| Crystal | Symmetry | Theory | Remark | Result |
|---|---|---|---|---|
| PbBr2 | P-3m1 | LDA | - | cell volume V (Z = 1) 96.28 Å³ |
| Bi4PdRh | P2/m, No. 10 | PET-MAD-S 1.6 (machine-learned potential) | - | conventional cell volume (Z = 1) 153.4 Å³ |
| RhIrSe3 | Pca21, No. 29 | r2SCAN+rVV10 | - | volume of the conventional unit cell 363.6 Å³; number of atoms in the cell 20 |
| chalcopyrite MgSiAs2 | - | TPSS | - | unit cell volume 380.7 Å³; number of atoms in the cell 16 |
| MoAgNi2 | I4/mmm, No. 139 | HISS | - | cell volume V (8 atoms) 103.7 Å³ |
| MgScPtAu | F-43m, No. 216 | HSE06 | - | volume of the conventional unit cell (16 atoms) 281.9 Å³; volume per atom 17.62 Å³ |
| GaAlP2 | P-4m2 | PBEsol | - | volume of the conventional unit cell (4 atoms) 81.02 Å³ |
| Cs2CaPt2 | Ibam, No. 72 | PBE | - | unit cell volume 795.8 Å³; number of formula units Z 4 |
| LiNbGa2 | P4/mmm, No. 123 | PBEsol | - | unit cell volume 59.00 Å³; number of formula units Z 1 |
| wurtzite HgSe | P63mc | PBE+D3 | doubtful | unit-cell volume 117.7 Å³; number of formula units Z 2; volume per atom 29.43 Å³ |
| ordered GeS0.5Te0.5 | R-3m, No. 166 | PET-OMAD-S (machine-learned potential) | - | volume of the conventional unit cell (hexagonal axes, 12 atoms) 267.6 Å³; volume per atom 22.30 Å³ |
| oldhamite (CaS) | - | r²SCAN | - | volume of the unit cell (Z = 4) 185.3 Å³ |